Q: What does PBEsol give for CdHgZn2Se4 (Cm, monoclinic) (remark: without LO-TO splitting)?
A: The top zone-centre optical mode is 210 1/cm.